Simulation summary

[r²SCAN] YZrAu₄ (space group P4/mmm): partial DOS of Y 4d states at E_F per eV and Y atom = 0.30, partial DOS of Zr 4d states at E_F per eV and Zr atom = 0.89, partial DOS of Au 5d states at E_F per eV and Au atom = 0.042
[r²SCAN] Nb₃V₃Rh₂ (space group R32), vanadium 2p core state, reference: vanadium, in space group 229: binding energy relative to the Fermi level = 512.74 eV, core-level binding energy shift = 0.64 eV, initial-state BE shift = 0.66 eV, final-state part of the XPS binding energy shift = -0.02 eV
[r²SCAN] Y2BiSb (space group R-3m): Eliashberg coupling constant λ = 0.10, partial λ of the lowest three phonon branches relative to λ_tot = 24 %, SC transition temperature (Tc) = 0.00 K, superconducting Tc from anisotropic theory = 0.00 K, electronic specific heat coefficient γ including electron-phonon enhancement = 1.1 mJ/(K² mol of formula units), total density of states at E_F (spin up + spin down) = 0.11 per eV per atom
[r²SCAN] ordered Ge₀.₅Sn₀.₅Te (space group P4/mmm): reflectance at 589 nm = 70.94 %, refractive index at 589 nm = 3.471, refractive index at 193 nm = 1.572, optical extinction coefficient at a wavelength of 193 nm = 1.381
[HSE06 with spin–orbit coupling] WGe₂ (space group Pnma), conduction-band electrons: S (900 K, doping 1e+18 cm⁻³) = 6 μV/K, S (900 K, doping 1e+19 cm⁻³) = 5 μV/K, S (900 K, doping 1e+20 cm⁻³) = -1 μV/K, S (900 K, doping 1e+21 cm⁻³) = -51 μV/K
[r²SCAN] Ca₄In₂Ga (space group R3̄m): 450 nm reflectance = 55 %, 550 nm reflectance = 58 %, 633 nm reflectance = 64 %, 650 nm reflectance = 64 %
[r²SCAN] Pd₆Ni₂AgSn₃ (space group C2/m): near-Fermi-level density of states (DOS, window half-width ≈ 0.4 eV) = 0.355 states/eV per atom
[r2SCAN with spin–orbit coupling] Al₂GeO (space group I4̄2d) (remark: The undoped crystal's own electrons and holes change the coefficient by 10 μV/K or more up to 10²⁰ per cm³ at 300 K, up to 10²¹ at 600 K and up to 10²¹ at 900 K, and the second set's often at heavier doping and lower temperature too. Those values hang on the overlap, and on giving electrons and holes the same relaxation time. r2SCAN can close a real gap. HSE06 gives these bands no gap): σ_aa/τ at zero doping and T = 300 K = 44 ×10¹⁸ per Ω m s, σ_aa/τ at zero doping and T = 600 K = 46 ×10¹⁸ per Ω m s, σ_aa/τ at zero doping and T = 900 K = 50 ×10¹⁸ per Ω m s, relaxation-time-normalized electrical conductivity of the undoped crystal parallel to the c axis at 300 K = 31 ×10¹⁸ per Ω m s, relaxation-time-normalized electrical conductivity of the undoped crystal parallel to the c axis at 600 K = 33 ×10¹⁸ per Ω m s, relaxation-time-normalized electrical conductivity of the undoped crystal parallel to the c axis at 900 K = 36 ×10¹⁸ per Ω m s
[r²SCAN] ErMoO₄Cl (space group C2/m): Er-projected ⟨ω_ph⟩ = 124 cm-1, Mo-projected ⟨ω_ph⟩ = 306 cm-1, O-projected ⟨ω_ph⟩ = 435 cm-1, Cl-projected ⟨ω_ph⟩ = 169 cm-1
[r2SCAN+rVV10] vacancy-ordered double perovskite Rb₂PtBr₆: ΔE_hull = 0.0 meV/atom, cohesive energy per atom = 3.04 eV per atom, density = 5.07 g cm⁻³, formation energy E_f calculated with spin–orbit coupling (SOC) = -1.185 eV per atom
[GGA-PBEsol] Ba₂FeH₆ (space group Fm3̄m): elastic stiffness constant C44 = 17.25 GPa, Hill-averaged Poisson ratio = 0.298, v_L (polycrystal) = 3.991 km/s, polycrystalline transverse sound velocity = 2.141 km/s, θ_D^el = 302.3 K
[r2SCAN+rVV10] Rb₂CdInBr₅ (space group Cmc2₁): electric field gradient V_zz at Cd = -8.35 ×10²¹ V/m², EFG asymmetry (Cd) = 0.30, electric field gradient V_zz at In = -5.99 ×10²¹ V/m², EFG asymmetry (In) = 0.90, magnitude of e²qQ/h at the In site = 112 MHz, highest pure quadrupole resonance frequency of indium = 17.4 MHz
[r2SCAN+U shifted to the HSE06 gap] Rb5Fe3O6 (space group I-42d): ordinary index n_o at 589 nm (E ⊥ c) = 1.87, real part of the refractive index for E ∥ c at 589 nm = 1.89
[r²SCAN] Fe₂Ni (space group Cmcm): stiffness coefficient c11 = 222 GPa, stiffness coefficient c12 = 147 GPa, stiffness coefficient c13 = 198 GPa, stiffness coefficient c22 = 262 GPa, stiffness coefficient c23 = 115 GPa, stiffness coefficient c33 = 263 GPa
[r2SCAN+U] MgNiMnF₆ (space group P3̄1c): volume per atom = 12 Å^3/atom
[BEEF-vdW] Ti₃Al₅ (space group P4/mmm): volume per atom = 16 Å^3/atom
[PBEsol+DMFT] RbCrVCl₆ (space group P3̄1c): theoretical E_gap = 2.7 eV
[optPBE-vdW] SrMg₂In₉ (space group P4/mmm), magnesium-site lithium, 1/8 substitution: near-Fermi-level density of states (DOS, window half-width ≈ 0.4 eV) = 0.441 states/eV per atom
[r2SCAN+rVV10] NaMgScCl₆ (space group P3̄1c): bulk modulus K = 28 GPa
[AMSET without the carriers' screening of phonons (r2SCAN's bands fitted to HSE06's, with spin-orbit coupling)] AcAs (space group Fm3̄m), temperature: 300, bands: hse06, carriers: electrons, doping: 19: S (AMSET, n_e = 10¹⁹ cm⁻³, T = 300 K) = -200 μV/K, AMSET-calculated power factor (PF) at 300 K, maximised over electron concentration = 12.9 μW/(cm K²), peak n-type thermoelectric power factor S²σ at 300 K along the most favorable axis, from AMSET = 12.9 μW/(cm K²), best-to-worst-axis S²σ ratio at 300 K from AMSET, at the electron concentration that maximizes the best-axis S²σ = 1.0, ZT at optimal n-type doping (T = 300 K, assumed κ_L) = 0.30
[HSE06] coesite (SiO2) (space group C2/c), +0.5% biaxial strain in the (010) plane: theoretical E_gap = 7.6 eV [measured: unstrained SiO2 (amorphous, fused silica): band gap = 9.0 eV (298 K)]
[r²SCAN] CaAg₆F₁₂ (space group P1): B/G ratio = 3.85, compressional wave velocity = 3.43 km/s, transverse wave speed c_T = 1.51 km/s, Debye velocity = 1.70 km/s, Debye temperature T_D = 205 K, κ_min = 0.59 W/m-K
[HSE06 with spin–orbit coupling] CaTiTeO₆ (space group P3̄1c), conduction-band electrons: S (900 K, doping 1e+18 cm⁻³) = -694 μV/K, S (900 K, doping 1e+19 cm⁻³) = -496 μV/K, S (900 K, doping 1e+20 cm⁻³) = -298 μV/K, S (900 K, doping 1e+21 cm⁻³) = -107 μV/K
[r²SCAN] Ti5Sb (space group P-62m): magnetic moment per atom = 0.0 Bohr magnetons per atom
[r2SCAN+rVV10] ordered CsK₀.₅Na₀.₅Se (space group Ibam): ΔE_hull = 21 meV/atom, cohesive energy per atom = 2.82 eV per atom, density = 3.76 g cm⁻³
[r2SCAN+rVV10] C14H15N5O (space group P-1): average Bader charge of C = 0.39 e, average Bader charge of H = 0.09 e, average Bader charge of O = -1.23 e, average Bader charge of N = -1.10 e
[r2SCAN with HSE06 band edges] alpha-NaFeO2-type SrHfN₂, strontium-site lanthanum, at the chemical potential limit most favorable to the defect (remark: Its formation energy is below zero at every Fermi level, so either the crystal takes up this defect in bulk, or a competing phase that would limit it isn't listed): midgap formation energy = -0.85 eV
[r²SCAN] CoAl₂S₄ (space group Fd3̄m): B/G ratio = 1.91, compressional wave velocity = 7.00 km/s, transverse wave speed c_T = 3.89 km/s, Debye velocity = 4.33 km/s, Debye temperature T_D = 495 K, κ_min = 1.2 W/m-K
[vdW-DF-cx] PdNb2S4Se2 (space group C2/m) (remark: doubtful: it includes the strain energy of another functional's geometry): E_form = -1.0 eV per atom
[PBEsol+SOC] NbMo (space group Cmmm): near-Fermi-level density of states (DOS, window half-width ≈ 0.2 eV) = 0.628 states/eV per atom, average band velocity magnitude at E_F = 7.484 10⁵ m/s
[r2SCAN+U] Mn₂FeO₅ (space group Cmcm) (remark: metallic, and in good metals electrons carry most of the heat): B/G ratio = 2.45, compressional wave velocity = 7.47 km/s, transverse wave speed c_T = 3.84 km/s, Debye velocity = 4.30 km/s, Debye temperature T_D = 575 K, κ_min = 1.7 W/m-K
[r²SCAN] Na3U2VSe6 (space group C2/m): absolute value of the spin moment μ_S at the U site (SOC included) = 2.25 μ_B, absolute value of the spin moment μ_S at the V site (SOC included) = 2.52 μ_B, spin contribution to the total magnetic moment with SOC = 7.77 μB per formula unit